Computed values

formula  space group  method  result
Ta3MnAl2C  Fd-3m  r²SCAN  elastic constant (C11) 409 GPa; elastic constant (C12) 97.5 GPa; elastic constant (C44) 155 GPa
Zr5NiSb9  P4/n  r²SCAN  elastic constant (C11) 197 GPa; elastic constant (C12) 36.8 GPa; elastic constant (C13) 55.7 GPa; elastic constant (C33) 183 GPa; elastic constant (C44) 41.5 GPa; elastic constant (C66) 64.3 GPa
BaSiO3  P-1  r²SCAN  elastic constant (C45) 3.6 GPa; elastic constant (C46) -3.6 GPa; elastic constant (C56) -3.3 GPa
CoRhS4  P2_1/c  r²SCAN  elastic constant (C46) -0.2 GPa